First-principles data

Crystal & Symmetry & Theory & Result \\
\hline
tetragonal Ag₂CdGeS₄ & I4̄2m, no. 121 & DFT (r2SCAN) & elastic modulus c11 74.7 GPa; elastic modulus c12 55.9 GPa; elastic modulus c13 53.7 GPa; elastic modulus c33 77.5 GPa; elastic modulus c44 20.2 GPa; elastic modulus c66 25.3 GPa \\
orthorhombic Sr₃LaMn₂O₈ & Amm2, no. 38 & r²SCAN+U & elastic modulus c44 73.9 GPa; elastic modulus c55 73.0 GPa; elastic modulus c66 80.6 GPa \\
trigonal Yb₂O₂Se & P3̄m1, no. 164 & DFT (r2SCAN) & elastic modulus c11 187 GPa; elastic modulus c12 92.9 GPa; elastic modulus c13 64.9 GPa; elastic modulus c33 158 GPa; elastic modulus c44 68.1 GPa; elastic modulus c14 -4.0 GPa \\
Sr4YIn5 & P4/mmm & DFT (r2SCAN) & elastic modulus c11 48.3 GPa; elastic modulus c12 30.8 GPa; elastic modulus c13 27.6 GPa; elastic modulus c33 49.3 GPa; elastic modulus c44 33.6 GPa; elastic modulus c66 35.1 GPa \\